{"compound": "PrPt", "space_group": "Pnma", "method": "GGA-PBEsol", "conventional cell volume [Å³]": 189.8, "number of atoms in the cell": 8, "volume per atom [Å³]": 23.72}
{"compound": "Cs2GeCl5I", "space_group": "I4mm", "method": "GGA-PBEsol", "cell volume (Z = 2) [Å³]": 573.9}
{"compound": "Ga16RhSn6SbO40", "space_group": "P1", "method": "r²SCANh", "unit cell volume (Z = 1) [Å³]": 755.2}
{"compound": "Fe3Co4Ni5", "space_group": "P4/mmm", "method": "GGA-PBEsol", "unit cell volume (12 atoms) [Å³]": 128.0}
{"compound": "Ti", "space_group": "P6/mmm", "method": "MEAM (force field)", "cell volume (3 atoms) [Å³]": 52.39, "volume per atom [Å³]": 17.46}
{"compound": "cubic perovskite PbZrO3", "method": "SCAN", "volume of the unit cell [Å³]": 71.72, "number of atoms in the cell": 5}
{"compound": "InGeTe3", "space_group": "R-3", "method": "rVV10", "unit-cell volume (hexagonal axes, Z = 6) [Å³]": 987.0}
{"compound": "Ge3TiO8", "space_group": "Cmmm", "method": "GGA-PBE", "remark": "doubtful", "unit cell volume (Z = 2) [Å³]": 249.8}
{"compound": "TaNi2", "space_group": "I4/mmm", "method": "GGA-PBE", "unit cell volume [Å³]": 79.66, "number of formula units Z": 2}
{"compound": "Be2Si2As3P", "space_group": "Pm", "method": "SevenNet-l3i5 (machine-learned potential)", "unit cell volume (8 atoms) [Å³]": 150.0}
{"compound": "L12 NbZn3", "space_group": "Pm-3m", "method": "PET-OMAD-S (machine-learned potential)", "unit-cell volume [Å³]": 58.32, "number of formula units Z": 1, "volume per atom [Å³]": 14.58}
{"compound": "Lu4Pd3PtSi4", "space_group": "C2", "method": "r²SCAN", "unit cell volume (24 atoms) [Å³]": 461.5, "volume per atom [Å³]": 19.23}